Computed values

With r²SCAN, we obtain for a-Fe-Co-B (15 at.% Co and 13 at.% B, balance Fe) (remark: a learned potential made the glass) a vibrational entropy (300 K) of 3.19 k_B per atom and a ZPVE of 44.7 meV atom⁻¹.

Calculations on amorphous Zr32Cu31Ta19P18 with r²SCAN (remark: a learned potential made the glass) yield a vibrational entropy (300 K) of 4.08 k_B per atom and a ZPVE of 32.3 meV atom⁻¹.